Calculated properties

zircon-type yttrium orthovanadate, holes
functional: HSE06+SOC
Seebeck coefficient at 300 K (doping 1e+18 per cm³): 707 μV/K
Seebeck coefficient at 300 K (doping 1e+19 per cm³): 509 μV/K
Seebeck coefficient at 300 K (doping 1e+20 per cm³): 312 μV/K
Seebeck coefficient at 300 K (doping 1e+21 per cm³): 136 μV/K